First-principles data

K2NdAcTe4 (potassium neodymium actinium telluride) in P2/m; r2SCAN+rVV10; mean electron mass 0.54 electron masses
MgV3O(PO4)3 in P2_1; r2SCAN+U; mean electron mass 8.50 electron masses
Ti2N2O in I4/mmm; HSE06 (remark: doubtful); mean electron mass 0.33 electron masses
C7H7CoNO6 in C2/c; r2SCAN+rVV10; mean electron mass 4.10 electron masses
Sn2HfF8 (tin hafnium fluoride) in C2/m; rVV10 (remark: doubtful); mean electron mass 1.05 electron masses
Tl3TeCl7 in Cm; r2SCAN+rVV10; mean electron mass 0.50 electron masses
Rb4Sn3Cl10 (rubidium tin chloride) in I4/mmm; r2SCAN+rVV10; mean electron mass 0.32 electron masses
CsCaBrCl2 in P4/mbm; r²SCAN; mean electron mass 0.73 electron masses
Na3Ag(NO3)4 in R32; r²SCAN; mean electron mass 2.00 electron masses
In3AlGa2Sb6 (indium aluminum gallium antimonide) in P31m; HSE06; mean electron mass 0.04 electron masses
ordered Rb0.4Na0.6Br in C2/m, +1% uniaxial strain along [001]; PBEsol; mean electron mass 0.34 electron masses
C14H10AgN5O3S2 in P2/c; r2SCAN+rVV10; mean electron mass 6.10 electron masses
Pb3Sb8S15 in C2/c; r2SCAN+rVV10; mean electron mass 0.76 electron masses
Ba2AgAlS4 (barium silver aluminum sulfide) in P2_1/c; r2SCAN+rVV10; mean electron mass 0.51 electron masses
Cs2BaHgF6 in Fm-3m; r²SCAN; mean electron mass 0.69 electron masses
Hf7SiO16 in P1; r²SCAN; mean electron mass 5.30 electron masses
Ba3Zr2TiO9 (barium zirconium titanium oxide) in P-3m1; r²SCAN; mean electron mass 0.80 electron masses
CoSeO3·H2O in P21/c; r2SCAN+U+rVV10; mean electron mass 45.00 electron masses
Fr3Sn2Br7 in I4/mmm; r2SCAN+rVV10; mean electron mass 0.26 electron masses
Na6MnTe4 (sodium manganese telluride) in P6_3mc; r2SCAN+rVV10; mean electron mass 0.39 electron masses
CsZnP (cesium zinc phosphide) in P-6m2; PBEsol; mean electron mass 0.17 electron masses
Cd3In2O6 (cadmium indium oxide) in R3m; r²SCAN; mean electron mass 0.12 electron masses
double perovskite Ca3WO6, +2.4% uniaxial strain along [100], other dimensions held; PBEsol; mean electron mass 1.07 electron masses
CsBC3BrF9 in P2_13; r²SCAN; mean electron mass 17.00 electron masses
SrMg2P2 (strontium magnesium phosphide) in I4/mmm; PBEsol; mean electron mass 0.27 electron masses
SrScAgTe3 (strontium scandium silver telluride) in C2/m; optPBE-vdW; mean electron mass 0.49 electron masses
CsKGeSe3 in C2/m; r2SCAN+rVV10; mean electron mass 1.00 electron masses
BaZn(TeO3)Cl2 in Pnma; r²SCAN; mean electron mass 3.40 electron masses
Na2Pt3O4 (sodium platinum oxide) in Immm; TASK; mean electron mass 1.74 electron masses
Ba2CeInS5 (barium cerium indium sulfide) in Cmc2_1; r2SCAN+rVV10; mean electron mass 0.38 electron masses
Tl2(C2H2O4)(C2O4) in P2_1/c; r2SCAN+rVV10; mean electron mass 3.10 electron masses
Tl5PS4Br2 in Amm2; r2SCAN+rVV10; mean electron mass 0.45 electron masses